Computed values

* MgFe2Mo2O8Cl2 in C2/m: DFT-r2SCAN maximum local magnetic moment 3.31 μB, magnetisation μ0M 0.00 T, energetic preference for ferromagnetism over the lowest-lying alternative ordering -34 meV per magnetic atom
* Ga2PN in P4/mmm, (001) plane strained biaxially by +2.4%: DFT-PBEsol lowest zone-center optical phonon frequency (negative if imaginary) -258.0 cm^-1
* Ba-Rh-Ag compound Ba2RhAg2 in C2/m: DFT-r2SCAN spectral reflectance R(λ) at 450 nm 49 %, spectral reflectance R(λ) at 550 nm 47 %, spectral reflectance R(λ) at 633 nm 46 %, spectral reflectance R(λ) at 650 nm 46 %
* Mg-Y-La compound Mg3Y2La in P4/mmm: MACE-MPA-0 (machine-learned potential) G_Hill 24.17 GPa, VRH-averaged elastic modulus E 60.19 GPa, C11 56.21 GPa, C12 30.97 GPa, C13 31.53 GPa, C33 53.52 GPa